{"compound": "MgBeTe2", "space_group": "P-4m2", "method": "r2SCAN shifted to the HSE06 gap+SOC", "computed absorption threshold measured from the band-gap energy [eV]": 0.47, "lowest photon energy with direct absorption coefficient α_dir ≥ 10 μm⁻¹ [eV]": 4.14, "direct optical absorption coefficient α at λ = 589 nm [per μm]": 0.00, "photovoltaic efficiency limit of a 0.5 μm film from direct optical transitions [%]": 3.7}
{"compound": "Rb3TlW2S8", "space_group": "No. 164", "method": "r2SCAN+rVV10 shifted to the HSE06 gap", "computed absorption threshold measured from the band-gap energy [eV]": 0.20, "lowest photon energy with direct absorption coefficient α_dir ≥ 10 μm⁻¹ [eV]": 2.60, "direct optical absorption coefficient α at λ = 589 nm [per μm]": 0.00, "photovoltaic efficiency limit of a 0.5 μm film from direct optical transitions [%]": 9.7}
{"compound": "Ca2AgRh3O8", "space_group": "No. 160", "method": "r2SCAN shifted to the HSE06 gap", "computed absorption threshold measured from the band-gap energy [eV]": 0.00, "lowest photon energy with direct absorption coefficient α_dir ≥ 10 μm⁻¹ [eV]": 0.91, "direct optical absorption coefficient α at λ = 589 nm [per μm]": 5.1, "photovoltaic efficiency limit of a 0.5 μm film from direct optical transitions [%]": 26.9}
{"compound": "AgPdF4", "space_group": "No. 15", "method": "r2SCAN shifted to the HSE06 gap", "computed absorption threshold measured from the band-gap energy [eV]": 0.11, "lowest photon energy with direct absorption coefficient α_dir ≥ 10 μm⁻¹ [eV]": 2.20, "direct optical absorption coefficient α at λ = 589 nm [per μm]": 0.66, "photovoltaic efficiency limit of a 0.5 μm film from direct optical transitions [%]": 19.3}
{"compound": "K2MgHfTe4", "space_group": "P2/m", "method": "r2SCAN+rVV10 shifted to the HSE06 gap", "computed absorption threshold measured from the band-gap energy [eV]": 0.03, "lowest photon energy with direct absorption coefficient α_dir ≥ 10 μm⁻¹ [eV]": 2.25, "direct optical absorption coefficient α at λ = 589 nm [per μm]": 1.7, "photovoltaic efficiency limit of a 0.5 μm film from direct optical transitions [%]": 26.4}
{"compound": "Zr2CoIrAs2", "space_group": "No. 6", "method": "r2SCAN shifted to the HSE06 gap", "computed absorption threshold measured from the band-gap energy [eV]": 0.33, "lowest photon energy with direct absorption coefficient α_dir ≥ 10 μm⁻¹ [eV]": 2.38, "direct optical absorption coefficient α at λ = 589 nm [per μm]": 4.2, "photovoltaic efficiency limit of a 0.5 μm film from direct optical transitions [%]": 20.3}
{"compound": "Ag2Cr2O7", "space_group": "P-1", "method": "r2SCAN shifted to the HSE06 gap", "computed absorption threshold measured from the band-gap energy [eV]": 0.07, "lowest photon energy with direct absorption coefficient α_dir ≥ 10 μm⁻¹ [eV]": 2.69, "direct optical absorption coefficient α at λ = 589 nm [per μm]": 0.00, "photovoltaic efficiency limit of a 0.5 μm film from direct optical transitions [%]": 10.9}
{"compound": "Ba4TiSb4", "space_group": "No. 137", "method": "r2SCAN+rVV10 shifted to the HSE06 gap", "computed absorption threshold measured from the band-gap energy [eV]": 0.06, "lowest photon energy with direct absorption coefficient α_dir ≥ 10 μm⁻¹ [eV]": 1.50, "direct optical absorption coefficient α at λ = 589 nm [per μm]": 32, "photovoltaic efficiency limit of a 0.5 μm film from direct optical transitions [%]": 30.5}